Computed values

HSE06+D3 run on HgCdTe₂ in #62 finished: HSE06 bulk modulus = 31 GPa, HSE06 shear modulus G = 13 GPa, HSE06 Young's modulus = 34 GPa, vm = 1.47 km/s, lowest shear modulus over all planes and directions = 6.7 GPa
HSE06 hybrid DFT run on inverse spinel MgGa₂O₄ in #74 finished: HSE06 bulk modulus = 197 GPa, HSE06 shear modulus G = 102 GPa, HSE06 Young's modulus = 261 GPa [experiment: MgGa2O4 (spinel, Fd-3m): bulk modulus 192 GPa (single crystal, 298 K, derived from measured elastic stiffnesses)]
HSE06 hybrid DFT run on ZnSi₃P₂ in #82 finished: HSE06 bulk modulus = 92 GPa, HSE06 shear modulus G = 60 GPa, HSE06 Young's modulus = 149 GPa